Calculated properties

[RPA+ on HSE06's orbitals] rock-salt BaO, neutral O vacancy, q=0 (remark: HSE06's own value at that k-point differs by 0.33 eV from that with the cell's usual sampling, so the defect's levels disperse or its state differs; this method missed its lab check): formation energy (against half a free O2 molecule) = 6.52 eV
[HSE06] NiBiIn4 (space group P4/mmm): volume = 25 Å³ per atom
[r2SCAN] Sr2Hf3O8 (space group C2/m, #12): band edge's slope at 300 K (conduction edge at a fixed lattice) = -0.28 meV/K, band edge's zero point shift (conduction edge at a fixed lattice) = -253 meV, band edge's shift at 300 K (conduction edge at a fixed lattice) = -293 meV
[r2SCAN] Sc5AsSe5 (space group C2/m, #12): density = 4.78 g/cm³, energy above competing phases = -3 meV/atom, cohesive energy = 5.14 eV/atom, states at Fermi level = 0.34 per eV per atom
[HSE06] VWS2Te2 (space group P3m1), on the lattice of NbWS2Te2: calculated band gap = 0.0 eV
[PBEsol] Ag2PdO2 (space group C2/m), neutral O vacancy, 35-atom cell, from the pure elements: formation energy = 1.5 eV
[r²SCAN with HSE06 band edges] Sr2Ca(BO3)2 (space group R-3m, #166), substitutional Be impurity at the B site (remark: further charges may be stable; The perfect crystal gains by a distortion that a defect or a carrier set off in another calculation, so it is probably unstable at 0 K, and these numbers are for the undistorted form): emission width at 300 K (electron capture at charge 0) = 0.81 eV
[HSE06] Ba2Co2F11 (space group P3_2, #145): sizes of the largest moments within atomic spheres (Co) = 3.16 μB, sizes of the largest moments within atomic spheres (F) = 0.52 μB
[r2SCAN] LaRuGe (space group I4/mmm): interband ε2 (3 eV) = 11, interband ε2 (5 eV) = 8.5
[r²SCAN+rVV10] Ra4PbTe5 (space group I4/mmm, #139): band centre from the valence band top (filled shells, Te 5p) = -0.86 eV
[r2SCAN] NaLi2AsF6 (space group R3, #146): energy above hull = 66 meV/atom, cohesive energy = 3.95 eV/atom, density = 3.24 g/cm³
[HSE06] YCuBi2 (space group P4/nmm, #129) (remark: doubtful): density of states within about 0.2 eV of the Fermi level = 0.276 states/eV per atom